DFT results

crystal & space group & method & CIE L* & CIE a* & b* & C*$_{ab}$ \\
\hline
CaPdAl & Imma & DFT-r2SCAN & 84 & -2 & 11 & 11 \\
Y$_{2}$Pd$_{2}$Pb & P4/mbm & DFT-r2SCAN & 76 & 1 & -3 & 3 \\
MnNi3Al4 & P4/mmm & DFT-r2SCAN & 71 & 4 & -4 & 6 \\
In$_{2}$RhNi & P4/mmm, tetragonal & DFT-r2SCAN & 72 & 1 & 7 & 7 \\
FePdAu & I4mm & DFT-r2SCAN & 81 & -1 & 3 & 3 \\
CaRhSn & P4/nmm & DFT-r2SCAN & 74 & 3 & 2 & 4 \\
MgRuPtGa & Pmmm & DFT-r2SCAN & 77 & -3 & 0.00 & 3 \\
V3GeC & Cmcm & DFT-r2SCAN & 77 & 1 & 5 & 5 \\
Y$_{2}$Fe$_{3}$Ru & P6$_{3}$/mmc & DFT-r2SCAN & 79 & 0.00 & 2 & 2 \\
Ti$_{2}$Pd$_{4}$Cu$_{3}$ & C2/m & DFT-r2SCAN & 79 & 1 & -1 & 2 \\
InGa$_{5}$ & Immm & DFT-r2SCAN & 93 & 0.00 & -1 & 1 \\
Ti2Pd3Au4 & C2/m & DFT-r2SCAN & 80 & 0.00 & -5 & 5 \\